Computed values

Within r²SCAN+rVV10, tetragonal Ba2Rh2SiSn (P4mm) is found to have a monolayer thickness t (top to bottom atomic plane) of 5.76 Å, a layer strain upon isolation from the bulk of 0.0 %, a centre-to-centre layer separation in the crystal of 9.83 Å and a min. interlayer contact length of 4.95 Å. Nb2PtSe2S4 (C2/m) was studied in r²SCAN+rVV10, where its monolayer thickness t (top to bottom atomic plane) equals 3.64 Å, its centre-to-centre layer separation in the crystal equals 5.96 Å and its min. interlayer contact length equals 3.41 Å.